Calculated properties

crystal & symmetry & theory & remark & result \\
\hline
Ir2Ni & #139 & r2SCAN meta-GGA & - & volume of the unit cell (6 atoms) 78.64 Å³ \\
CdZn3O4 & Amm2 & SevenNet-l3i5 (machine-learned potential) & - & unit-cell volume (16 atoms) 225.9 Å³; volume per atom 14.12 Å³ \\
AlGa5N6 & #146 & MACE-MPA-0+D3(BJ) (machine-learned potential) & - & conventional cell volume (hexagonal axes, Z = 3) 405.4 Å³; volume per atom 11.26 Å³ \\
InAlO3 & R32 & r2SCAN meta-GGA & - & unit cell volume (hexagonal axes, 30 atoms) 316.2 Å³; volume per atom 10.54 Å³ \\
KO4Se & #2 & vdW-DF-cx & - & unit-cell volume (Z = 2) 197.0 Å³ \\
Cu2LaSb2Sr & #164 & DFT (PBEsol) & - & volume of the conventional unit cell 147.4 Å³; number of formula units Z 1; volume per atom 24.56 Å³ \\
O3RbSc10 & #160 & r2SCAN meta-GGA & - & volume of the conventional unit cell (hexagonal axes, Z = 3) 837.1 Å³; volume per atom 19.93 Å³ \\
Ge5Si3 & #156 & DFT (PBE) & - & cell volume V 179.9 Å³; number of atoms in the cell 8; volume per atom 22.49 Å³ \\
Al2MnO6Ti & #146 & MACE-MPA-0 (machine-learned potential) & not the ground state & unit cell volume (hexagonal axes, Z = 3) 297.9 Å³ \\
AsCuRa & #194 & r²SCAN+rVV10 & - & conventional cell volume (Z = 2) 157.7 Å³; volume per atom 26.28 Å³ \\
CuNbO3 & R-3 & r2SCAN meta-GGA & - & cell volume V (hexagonal axes) 341.0 Å³; number of formula units Z 6 \\
BaPd3F9 & C2221 & r2SCAN meta-GGA & - & conventional cell volume (Z = 4) 827.3 Å³ \\
SmCoSb2 & P4/nmm & DFT (PBEsol) & - & cell volume V 178.8 Å³; number of atoms in the cell 8; volume per atom 22.36 Å³ \\
AlLuNb2O8 & #8 & r²SCAN+D3(BJ)-ATM & - & unit cell volume 318.3 Å³; number of atoms in the cell 24 \\
Fe38O39 & #2 & r²SCAN+U & - & unit cell volume 790.8 Å³; number of atoms in the cell 77 \\
Au4BaCaSi4 & #65 & HSE06 hybrid DFT & - & volume of the conventional unit cell 401.3 Å³; number of formula units Z 2; volume per atom 20.07 Å³ \\